formula & symmetry & functional & result \\
\hline
MoReS2Se2 & P3m1 & PBE+D3(BJ) & conventional cell volume (Z = 1) 108.8 Å³; volume per atom 18.13 Å³ \\
V9Se8 & P1 & DFT (PBEsol) & conventional cell volume 274.6 Å³; number of formula units Z 1 \\
W2Be2SiC4 & P3m1 & hybrid DFT (HSE06) & conventional cell volume (9 atoms) 81.27 Å³ \\
TiNbVW & F-43m & optB88-vdW & conventional cell volume (16 atoms) 256.5 Å³ \\
Mg3Zn3Se5Te & P3m1 & SevenNet-l3i5 (machine-learned potential) & conventional cell volume (12 atoms) 317.7 Å³ \\
ZrCo3Al2 & P4/mmm & DFT (r2SCAN) & conventional cell volume 76.52 Å³; number of atoms in the cell 6; volume per atom 12.75 Å³ \\
FeZn3 & Pm-3m & DFT (r2SCAN) & conventional cell volume (Z = 1) 52.04 Å³ \\
Ru3Co & C2/m & DFT (PBEsol) & conventional cell volume (Z = 4) 200.5 Å³ \\
RuSi3 & P-1 & DFT (r2SCAN) & conventional cell volume 977.3 Å³; number of formula units Z 16 \\
CsNaMg2AsP & Imm2 & DFT (r2SCAN) & conventional cell volume (24 atoms) 678.1 Å³ \\
Na2ZnGaH2 & P4mm & DFT (r2SCAN) & conventional cell volume 107.1 Å³; number of atoms in the cell 6 \\
Li2TeO3 (lithium tellurite) & P-1 & DFT (r2SCAN) & conventional cell volume (12 atoms) 166.4 Å³; volume per atom 13.87 Å³ \\
CoFe3Ni8 & Fmmm & hybrid DFT (HSE06) & conventional cell volume (48 atoms) 539.4 Å³; volume per atom 11.24 Å³ \\
HfVMo2 & P2/m & DFT (r2SCAN) & conventional cell volume (4 atoms) 65.06 Å³ \\
HfTiTe4 & Pc & DFT (PBE) & conventional cell volume (12 atoms) 331.5 Å³ \\
In2Te3 (indium sesquitelluride) & C2/m & r2SCAN+D3(BJ) & conventional cell volume 718.8 Å³; number of atoms in the cell 20 \\
CoAlO3 & R-3 & DFT (r2SCAN) & conventional cell volume (hexagonal axes, 30 atoms) 255.6 Å³ \\
PSe2 & R-3m & rVV10 & conventional cell volume (hexagonal axes) 401.1 Å³; number of formula units Z 6 \\
ZrSiO4 (zirconium(IV) silicate) & P4/nbm & DFT (PBE) & conventional cell volume (Z = 2) 120.2 Å³ \\
K2In & P6/mmm & hybrid DFT (HSE06) & conventional cell volume 126.8 Å³; number of formula units Z 1 \\
CsInS2 & C2/c & r2SCAN+rVV10 & conventional cell volume (16 atoms) 534.7 Å³; volume per atom 33.42 Å³ \\
Hf4Nb3H & I-4m2 & DFT (r2SCAN) & conventional cell volume 293.1 Å³; number of formula units Z 2 \\
BaAuZn2 & R-3m & hybrid DFT (HSE06) & conventional cell volume (hexagonal axes, 12 atoms) 309.7 Å³; volume per atom 25.81 Å³ \\
Te3Cl2 (tritellurium dichloride) & P2_1/c & r2SCAN+D4 & conventional cell volume 687.6 Å³; number of formula units Z 4 \\